According to r²SCAN+rVV10, Bi2I2STe (Pm) has a unit-cell volume of 220.3 Å³ and a number of atoms in the cell of 6.

At the r²SCAN+rVV10 level, GeNbSe6 (P-1) shows a unit-cell volume (Z = 2) of 374.2 Å³.